Simulation summary

Ag2CdSnSe2S2 (Pm, #6) was studied in DFT-HSE06, where its unit-cell volume (Z = 1) equals 214.6 Å³. Ni2GaAl2 (P-3m1, #164) was studied in DFT-r2SCAN, where its volume of the unit cell equals 67.75 Å³ and its number of formula units Z equals 1. Within DFT-r2SCAN, NaLiBeF4 (R-3) is found to have a unit-cell volume (hexagonal axes) of 1463 Å³ and a number of formula units Z of 18. NbMoN2 (P-6m2, #187) was studied in DFT-PBEsol, where its cell volume equals 41.07 Å³ and its number of formula units Z equals 1. LiNiGa2 (Fm-3m, #225) was studied in DFT-PBE, where its unit-cell volume equals 209.0 Å³ and its number of atoms in the cell equals 16. Within r2SCAN+rVV10, LiAlSiS4 (I-4) is found to have a cell volume of 284.8 Å³ and a number of atoms in the cell of 14. Within DFT-PBEsol, BaCa2Zn2 (Cmmm, #65) is found to have a cell volume (Z = 2) of 317.8 Å³. Within DFT-r2SCAN, RaMn2Bi2 (Pnma, #62) is found to have a unit cell volume of 640.6 Å³, a number of atoms in the cell of 20 and a volume per atom of 32.03 Å³.